NbHfSi<sub>2</sub>P<sub>2</sub> (P4mm); r2SCAN meta-GGA; plasma frequency ω<sub>p</sub>: 3.92 eV; r.m.s. Fermi speed: 6.34 ×10⁵ m/s; product of resistivity and mean free path: 21.3 ×10⁻¹⁶ Ω m²; ħω_p,min: 2.15 eV; ħω_p (max): 4.56 eV; ρ × λ (best axis): 16.0 ×10⁻¹⁶ Ω m²
ScZnIn2 (Ama2); r2SCAN meta-GGA; plasma frequency ω<sub>p</sub>: 4.25 eV; r.m.s. Fermi speed: 6.85 ×10⁵ m/s; product of resistivity and mean free path: 19.6 ×10⁻¹⁶ Ω m²; ħω_p,min: 4.13 eV; ħω_p (max): 4.33 eV; ρ × λ (best axis): 18.2 ×10⁻¹⁶ Ω m²
Rh<sub>4</sub>ZrCa<sub>3</sub> (P4/mmm); r2SCAN meta-GGA; plasma frequency ω<sub>p</sub>: 4.85 eV; r.m.s. Fermi speed: 6.47 ×10⁵ m/s; product of resistivity and mean free path: 14.9 ×10⁻¹⁶ Ω m²; ħω_p,min: 4.80 eV; ħω_p (max): 4.95 eV; ρ × λ (best axis): 14.7 ×10⁻¹⁶ Ω m²
SnGa<sub>4</sub>Pd<sub>3</sub>Sr<sub>2</sub> (P-4m2); r2SCAN meta-GGA; plasma frequency ω<sub>p</sub>: 4.58 eV; r.m.s. Fermi speed: 5.92 ×10⁵ m/s; product of resistivity and mean free path: 14.3 ×10⁻¹⁶ Ω m²; ħω_p,min: 2.33 eV; ħω_p (max): 5.37 eV; ρ × λ (best axis): 10.4 ×10⁻¹⁶ Ω m²
Co<sub>2</sub>CaBP (I4mm); r2SCAN meta-GGA; plasma frequency ω<sub>p</sub>: 3.45 eV; r.m.s. Fermi speed: 4.47 ×10⁵ m/s; product of resistivity and mean free path: 18.9 ×10⁻¹⁶ Ω m²; ħω_p,min: 3.18 eV; ħω_p (max): 3.94 eV; ρ × λ (best axis): 16.9 ×10⁻¹⁶ Ω m²
GaHf<sub>2</sub>N (P6<sub>3</sub>/mmc); r2SCAN meta-GGA; plasma frequency ω<sub>p</sub>: 4.38 eV; r.m.s. Fermi speed: 6.17 ×10⁵ m/s; product of resistivity and mean free path: 16.4 ×10⁻¹⁶ Ω m²; ħω_p,min: 3.77 eV; ħω_p (max): 4.65 eV; ρ × λ (best axis): 15.3 ×10⁻¹⁶ Ω m²
Sr2IrAl3 (P63/mmc); r2SCAN meta-GGA; plasma frequency ω<sub>p</sub>: 3.18 eV; r.m.s. Fermi speed: 4.06 ×10⁵ m/s; product of resistivity and mean free path: 20.9 ×10⁻¹⁶ Ω m²; ħω_p,min: 2.66 eV; ħω_p (max): 3.40 eV; ρ × λ (best axis): 18.1 ×10⁻¹⁶ Ω m²
RhCa<sub>2</sub>C<sub>2</sub> (P-3m1); r2SCAN meta-GGA; plasma frequency ω<sub>p</sub>: 3.31 eV; r.m.s. Fermi speed: 4.51 ×10⁵ m/s; product of resistivity and mean free path: 22.5 ×10⁻¹⁶ Ω m²; ħω_p,min: 2.22 eV; ħω_p (max): 4.78 eV; ρ × λ (best axis): 12.0 ×10⁻¹⁶ Ω m²
Y4Mg3 (I4/mmm); r2SCAN meta-GGA; plasma frequency ω<sub>p</sub>: 2.64 eV; r.m.s. Fermi speed: 3.49 ×10⁵ m/s; product of resistivity and mean free path: 28.2 ×10⁻¹⁶ Ω m²; ħω_p,min: 1.90 eV; ħω_p (max): 2.94 eV; ρ × λ (best axis): 23.9 ×10⁻¹⁶ Ω m²
CuNi<sub>4</sub>La<sub>2</sub>Sb<sub>3</sub> (P-4m2); r2SCAN meta-GGA; plasma frequency ω<sub>p</sub>: 3.16 eV; r.m.s. Fermi speed: 4.06 ×10⁵ m/s; product of resistivity and mean free path: 21.5 ×10⁻¹⁶ Ω m²; ħω_p,min: 1.86 eV; ħω_p (max): 3.64 eV; ρ × λ (best axis): 16.4 ×10⁻¹⁶ Ω m²
In<sub>2</sub>Ag<sub>2</sub>La (I4/mmm); r2SCAN meta-GGA; plasma frequency ω<sub>p</sub>: 5.10 eV; r.m.s. Fermi speed: 6.76 ×10⁵ m/s; product of resistivity and mean free path: 13.9 ×10⁻¹⁶ Ω m²; ħω_p,min: 4.76 eV; ħω_p (max): 5.72 eV; ρ × λ (best axis): 11.5 ×10⁻¹⁶ Ω m²
Zn<sub>11</sub>AuSr (C2/m); r2SCAN meta-GGA; plasma frequency ω<sub>p</sub>: 5.76 eV; r.m.s. Fermi speed: 7.82 ×10⁵ m/s; product of resistivity and mean free path: 12.5 ×10⁻¹⁶ Ω m²; ħω_p,min: 4.90 eV; ħω_p (max): 6.71 eV; ρ × λ (best axis): 10.4 ×10⁻¹⁶ Ω m²